Calculated properties

Within DFT (PBEsol), Pb_Ga in UGa3 (Pm-3m) (1 out of 24) is found to have a lattice parameter a of 4.222 Å, a doped-site bond distance d_avg, averaged over the 12 nearest neighbours of 3.064 Å and a relative change in mean atomic volume of 1.701 %.

Within r2SCAN shifted to the HSE06 gap, Tl4CdU3O12 (Im-3m) is found to have a RI (long-wavelength limit) of 2.31, an ε_inf of 5.32, a refractive index at a wavelength of 589 nm of 2.41, an Abbe's number of 17, a photon energy at which the direct absorption coefficient reaches 1 μm⁻¹ of 3.33 eV and a calculated absorption onset energy minus bandgap of 0.33 eV.

F on Te's site in CsLiHgTe2 (I-4m2) was studied in r2SCAN+rVV10 with HSE06 band edges (remark: further charges may be stable), where its (1+/1-) CTL above the VBM equals 1.28 eV and its (1+/1-) CTL below the CBM equals 0.22 eV.

Within PBEsol+DMFT, C_N (site 1 of 7) in Zr2Ti2Cr3N7 (R3m) (doped with 14.3% carbon) is found to have a largest long-lived d-shell local moment in the paramagnetic state of 2.701 Bohr magnetons and a largest instantaneous d-shell moment m_inst of 2.969 Bohr magnetons.

the Al2O3–crystalline Nb3Mo interface, with 7 interfacial O atoms per nm² was studied in r2SCAN with HSE06 band edges (remark: a learned potential made the glass; doubtful), where its hole Schottky barrier equals 4.47 eV.

K_i in a-Al25Si12.5O62.5 (at.%) (site-averaged, E_F at the VBM, referenced to bcc K) was studied in DFT (r2SCAN) (remark: the same calculation in HSE06 failed its lab check; a learned potential made the glass), where its defect formation enthalpy in charge state +1 equals -4.39 eV and its defect formation enthalpy in charge state 0 equals -0.02 eV.

Within r2SCAN + spin-orbit coupling, conduction-band electrons in MgZn4Te5 (P3m1) is found to have a thermopower at 300 K for a doping level of 1e+18 cm⁻³ of -250 μV/K, a thermopower at 300 K for a doping level of 1e+19 cm⁻³ of -110 μV/K and a thermopower at 300 K for a doping level of 1e+20 cm⁻³ of -44 μV/K.

Within DFT (r2SCAN), MnCoB2 (P21/m) is found to have a V/N of 8.0 Å3/atom.

Within DFT (r2SCAN), Cs3Ag2LaF9 (P-3m1) is found to have an Ag atomic magnetic moment μ(Ag) of 0.31 Bohr magnetons.

Within HSE06 + spin-orbit coupling, conduction-band electrons in Ag2InAlSe4 (I-4) is found to have a maximum PF/τ at 300 K of 1.5 ×10¹⁰ W/(m K² s), a maximum PF/τ at 600 K of 4.1 ×10¹⁰ W/(m K² s) and a maximum PF/τ at 900 K of 7.3 ×10¹⁰ W/(m K² s).

PtCd5 (Cmmm) was studied in AM05, where its density of electronic states g(E) within roughly 0.2 eV on either side of the Fermi level equals 0.283 states/eV per atom.

CaMg2I6 (C2/m) was studied in r2SCAN+rVV10, where its CBM effective mass equals 1.10 mₑ.

La2Au3Al4Si2 (Cmmm) was studied in DFT (r2SCAN), where its principal component of the electric field gradient at the lanthanum site equals 5.34 ×10²¹ V/m², its magnitude of e²qQ/h at the La site equals 26.6 MHz, its maximum lanthanum nuclear quadrupole resonance (NQR) frequency equals 5.70 MHz and its principal component of the electric field gradient at the silicon site equals 3.20 ×10²¹ V/m².

Within DFT (r2SCAN), Th2Co3 (Cmce) is found to have a G of 22 GPa and an elastic modulus of 61 GPa.

MnTiGeO6 (P4_2nm) was studied in hybrid DFT (HSE06), where its largest magnitude of the magnetisation integrated over one Mn-centred atomic sphere equals 2.63 Bohr magnetons.

Within revTPSS, Ag2CdSiTe4 (I-42m) (remark: doubtful: it includes the strain energy of another functional's geometry) is found to have a formation energy of -0.07 eV per atom.

The (100) surface of LuBiO3 (Pnma) (ending in 2 O over BiO, 2 Lu, BiO, 2 O, 2 O and BiO, from the bulk band edges) was studied in DFT (r2SCAN), where its E_vac − E_CBM equals 2.67 eV.

boron monosulfide (BS) (P-3m1) was studied in HSE06+D3, where its magnetic moment equals 0.00 μB per atom.

TlMo3O8 (C2/m) was studied in r2SCAN+U, where its electron DOS effective mass equals 4.5 mₑ, its N_c at 300 K equals 2.4e+20 cm^-3, its gap to the next-higher conduction band in the same spin channel equals 0.08 eV, its hole effective mass equals 3.4 mₑ, its valence-band density-of-states effective mass equals 7.4 mₑ and its effective density of states at the valence band edge at 300 K equals 5.1e+20 cm^-3.

Within DFT (r2SCAN), LaPt5Sn2 (Immm) is found to have an imaginary part of the dielectric constant due to interband transitions at 0.5 eV of 82, an imaginary part of the dielectric constant due to interband transitions at 0.75 eV of 54, an imaginary part of the dielectric constant due to interband transitions at 1 eV of 39, an imaginary part of the dielectric constant due to interband transitions at 1.25 eV of 27, an imaginary part of the dielectric constant due to interband transitions at 1.5 eV of 25 and an imaginary part of the dielectric constant due to interband transitions at 2 eV of 20.

monoclinic gallium sesquisulfide (Cc) was studied in DFT (r2SCAN), where its density ρ equals 3.56 g/cm3, its signed distance to the hull of all other phases (positive above) equals -32 meV per atom and its cohesion energy equals 3.70 eV per atom. Experimentally, it has a density of 3.74 g/cm³ (α, monoclinic) and a cohesive energy of 3.92 eV per atom (heats of formation).

TiGeO4 (I4_1/a) was studied in CHGNet 0.3.0+D3(BJ) (machine-learned potential), where its V/N equals 9.8 Å3/atom.

Within DFT (r2SCAN), Mg4InGa (C2/m) is found to have a second-order elastic constant C11 of 69.7 GPa, a second-order elastic constant C12 of 30.4 GPa, a second-order elastic constant C13 of 37.7 GPa, a second-order elastic constant C22 of 76.1 GPa, a second-order elastic constant C23 of 30.1 GPa and a second-order elastic constant C33 of 80.9 GPa.

Within r2SCAN+U, Sr3ScCrO6 (R-3c) (T = 600 K) is found to have a median mean free path of heat-carrying phonons of 8.2 nm, a median group velocity v_g of the heat carriers of 3.4 km s⁻¹ and a median relaxation time of heat-carrying phonons of 2.8 ps.

Within DFT (r2SCAN), SrNiHfS3 (P2_1/m) is found to have a magnetic moment of 0.01 μB per atom.

Within DFT (r2SCAN), CaCuPtO4 (C2/c) is found to have a volume dependence of the magnetic moment, ∂ln m/∂ln V of 0.09 and a hydrostatic bulk modulus of 121 GPa.

Within DFT (r2SCAN), KCuHF6 (P1) is found to have an E_hull of 41 meV per atom, a cohesion energy of 3.19 eV per atom and a density ρ of 3.15 g/cm3.

Within a dielectric-dependent hybrid + spin-orbit coupling, SrSn0.25Ti0.75O3/CaHfO3 on SrTiO3(001) is found to have an E_v(SrSn0.25Ti0.75O3) - E_v(CaHfO3) of 0.358 eV, a calculated bandgap of SrSn0.25Ti0.75O3 of 3.81 eV and a calculated bandgap of CaHfO3 of 6.71 eV.

Within r2SCAN+rVV10, PmTbIn2Te4 (P2/m) is found to have a mean Bader charge on promethium atoms of 1.71 e, a mean Bader charge on terbium atoms of 1.73 e, a mean Bader charge on indium atoms of 0.56 e and a mean Bader charge on tellurium atoms of -1.14 e.

Within r2SCAN+U, CuFeO(PO4) (Pnma) (at 300 K) is found to have a median mean free path of heat-carrying phonons of 30 nm, a median group velocity v_g of the heat carriers of 3.2 km s⁻¹ and a median relaxation time of heat-carrying phonons of 8.9 ps.

Within r2SCAN with HSE06 band edges, Si_i in lutetium orthosilicate (Lu2SiO5) (P2_1/c) is found to have a (4+/2+) CTL above the VBM of 2.96 eV, a (4+/2+) CTL below the CBM of 3.38 eV, a (2+/1+) CTL above the VBM of 4.19 eV, a (2+/1+) CTL below the CBM of 2.16 eV, a (1+/0) CTL above the VBM of 4.37 eV and a (1+/0) CTL below the CBM of 1.98 eV.

Pt3In5Sn (C2/c) was studied in DFT (r2SCAN), where its principal component of the electric field gradient at the tin site equals -0.99 ×10²¹ V/m² and its η of the EFG at Sn equals 0.28.